Calculated properties

* Zr3TiNi2 [Fd-3m]: r2SCAN (remark: the magnetic order is undecided) largest atomic magnetic moment 0.15 Bohr magnetons, magnetic polarization J 0.06 T, spin polarization ratio at the Fermi energy (absolute value) 15 %
* SrK₃Te [P4/nmm, no. 129]: r2SCAN largest atomic magnetic moment 0.03 Bohr magnetons, magnetic polarization J 0.02 T, spin polarization ratio at the Fermi energy (absolute value) 15 %